First-principles data

DFT-r2SCAN run on europium fluorochloride (EuClF) (space group P4/nmm), for T = 600 K finished: median mean free path Λ of thermal energy carriers = 5.1 nm, v_median of heat-carrying phonons = 2.0 km/s, median lifetime of the phonons responsible for heat conduction = 2.7 ps
HSE06+D3 run on antimony oxybromide (SbOBr) (space group P4/nmm), (001) plane strained biaxially by +1.5% finished: strain component in the direction normal to (001) = -1.777 %
r2SCAN+U shifted to the HSE06 gap run on TiZr2NaF11 (space group C2/m) finished: refractive index nearly perpendicular to (100) at a wavelength of 589 nm = 0.81, n at 589 nm along the indicatrix axis 6° from the crystallographic c axis = 1.70, refractive index at 589 nm for light polarized along b = 1.84
DFT-r2SCAN run on Sc3CuSn3 (space group C2/m) finished: saturation magnetization = 0.018 T, electron spin polarisation at εF = 20 %
r2SCAN+rVV10 run on AgCl(100) on top of K2Pt(110), coincidence cell 3 finished: work of separation = 0.840 J m⁻², shortest film–substrate distance = 2.64 Å, interface dipole barrier = 1.57 eV
r2SCAN+U run on Rb2Co(SeO4)2·6H2O (space group P2_1/c) finished: me* (19° from [100]) = 0.61 m_e, electron mass 19° off the ab-plane normal = 0.62 m_e, electron effective mass along the b axis = 0.64 m_e
PBEsol+DMFT run on PdCaSi (space group P4/nmm) finished: largest long-lived d-shell local moment in the paramagnetic state = 0.015 μ_B, max. d-shell μ_inst = 0.700 μ_B, quasiparticle mass enhancement factor m*/mb = 1.008
HSE06@PBE run on Mg3Cd2Zn3O8 (space group Cm), at 3 GPa finished: calculated min. direct gap = 2.070 eV
r2SCAN+rVV10 run on RbEuSb (space group P4/nmm) finished: occupied Sb 5s band center relative to the valence band maximum = -8.64 eV, 5p orbital population per Sb atom (occupied states) = 4.2, occupied Sb 5p band center relative to the valence band maximum = -1.76 eV
DFT-r2SCAN run on PdNiCaAs2 (space group I-4m2) finished: small-sphere absorption in water over the 400–700 nm range = 21 μm²/μm³, small-sphere absorption in water over the 700–1350 nm range = 8.5 μm²/μm³
DFT-HSE06 run on La2PbTe4 (space group C2/m) finished: calculated smallest direct gap = 1.84 eV
DFT-r2SCAN run on KH2Cl3 (space group C2/c) finished: energy separation ΔE to the next valence band = 0.00 eV
r2SCAN with spin–orbit coupling run on PbRbPS4 (space group P2_12_12_1), negative charge carriers (e⁻) finished: (S²σ/τ)_max at T = 300 K = 7.0 ×10¹⁰ W/(m K² s), (S²σ/τ)_max at T = 600 K = 15 ×10¹⁰ W/(m K² s), (S²σ/τ)_max at T = 900 K = 22 ×10¹⁰ W/(m K² s)
DFT-r2SCAN run on GdAsO3 (space group P21/c) finished: atomic volume = 13.0 Å^3/atom
DFT-PBEsol run on magnesium orthogermanate (Mg2GeO4) (space group Cmc2_1), in the Mg2SiO4 lattice (remark: doubtful) finished: reciprocal of the direction-averaged inverse hole effective mass = 1.312 m_e
r2SCAN+U and HSE06 run on MnFe3Te4 (space group Cm) finished: longitudinal piezoelectric e constant maximised over direction = 0.12 C/m², maximum d33 over all directions = 3.6 pC/N, maximum shear piezoelectric coefficient d = 5.7 pC/N, magnitude of the hydrostatic piezoelectric coefficient dh = 1.0 pC/N, maximum longitudinal g coefficient = 44.9 mV m/N, maximum k_t² = 0.4 %